DFT results

- orthorhombic Pb₅S₃Se₂ (Immm, orthorhombic): r2SCAN cell volume V 555.7 Å³, number of formula units Z 2
- CuPd6PtS8 (P-4): r2SCAN cell volume V 276.0 Å³, number of formula units Z 1
- tetragonal Ti₄W₆O₂₅ (I4̄, tetragonal): r2SCAN+U cell volume V (Z = 2) 898.8 Å³
- LaCu2InSi (P4/nmm): r2SCAN cell volume V 190.6 Å³, number of formula units Z 2
- monoclinic GaSeI (C2/m, monoclinic): LDA cell volume V (Z = 4) 356.2 Å³
- trigonal Ti₂Fe₂RhSn (P3̄m1, trigonal): r2SCAN cell volume V (Z = 1) 86.04 Å³, volume per atom 14.34 Å³
- chalcopyrite AgGaSe2 (I-42d): HSE06 cell volume V (Z = 4) 402.1 Å³
- 2H-SiGe: r2SCAN cell volume V (4 atoms) 85.16 Å³, volume per atom 21.29 Å³
- Ti3Mo3AgAl (R3): r2SCAN cell volume V (hexagonal axes) 381.8 Å³, number of formula units Z 3, volume per atom 15.91 Å³
- hexagonal HfZr₅Se₆ (P6̄2m, hexagonal): r2SCAN cell volume V (Z = 1) 271.4 Å³
- orthorhombic RbNaMgCdBi₂ (Pmm2, orthorhombic): LDA cell volume V 188.7 Å³, number of formula units Z 1
- trigonal In₆PSb₅ (P3m1, trigonal): LDA cell volume V 386.4 Å³, number of formula units Z 1
- trigonal Sn₃GeSe₈ (P3̄m1, trigonal): LDA cell volume V 289.6 Å³, number of formula units Z 1
- cubic PbTiF₆ (Fm3̄m, cubic): r2SCAN cell volume V 646.7 Å³, number of atoms in the cell 32
- LaNiRuSn2 (P4/nmm): r2SCAN cell volume V (Z = 2) 210.3 Å³
- orthorhombic Ta₂O₅ (Pmmn, orthorhombic): PET-OMat-S+D3(BJ) (machine-learned potential) cell volume V 196.0 Å³, number of formula units Z 2, volume per atom 14.00 Å³
- TaVCrCo (I4/mmm): PET-OMat-S (machine-learned potential) cell volume V (Z = 4) 215.1 Å³
- monoclinic Cd₆MgSeTe₆ (Cm, monoclinic): PBE cell volume V (Z = 2) 980.0 Å³
- trigonal Ru₅Ni₂Si₂Ge₂ (P3m1, trigonal): PET-OMat-S (machine-learned potential) cell volume V (11 atoms) 151.6 Å³
- cubic TlCoCl₃ (Pm3̄m, cubic): r2SCAN+U+rVV10 cell volume V 114.9 Å³, number of atoms in the cell 5
- epsilon-Fe2N-type V₂C: r2SCAN cell volume V 97.22 Å³, number of formula units Z 3
- triclinic Cu₃ZrO₅ (P1̄, triclinic): r2SCAN cell volume V (18 atoms) 196.0 Å³
- trigonal Au₂AgSn₂ (P3̄m1, trigonal): r2SCAN cell volume V 112.5 Å³, number of atoms in the cell 5
- monoclinic SrB₆O₁₀ (P2₁, monoclinic): HSE06 cell volume V (Z = 2) 272.3 Å³
- trigonal HfWTiN₃ (P3̄m1, trigonal): HSEsol cell volume V (Z = 2) 120.7 Å³
- tetragonal Cu₃SiO₄ (P4/n, tetragonal): r2SCAN+U cell volume V (Z = 2) 191.7 Å³, volume per atom 11.98 Å³
- hexagonal CuZn₃ (P6₃/mmc, hexagonal): r2SCAN cell volume V (8 atoms) 105.0 Å³
- rhombohedral Sr₂PtAl (R3m, rhombohedral): PET-OMat-S (machine-learned potential) cell volume V (hexagonal axes) 411.6 Å³, number of atoms in the cell 12
- rhombohedral NiGaF₆ (R3̄, rhombohedral): PBEsol (remark: doubtful) cell volume V (hexagonal axes, Z = 3) 268.5 Å³
- orthorhombic Ru₂Cu₇PtAl₄ (Amm2, orthorhombic): r2SCAN cell volume V (Z = 2) 366.3 Å³
- monoclinic In₆AlN₇ (C2/m, monoclinic): PBE cell volume V (Z = 2) 348.2 Å³, volume per atom 12.44 Å³
- tetragonal FePd₆Pt₄Cd (P4/mmm, tetragonal): r2SCAN cell volume V (12 atoms) 182.3 Å³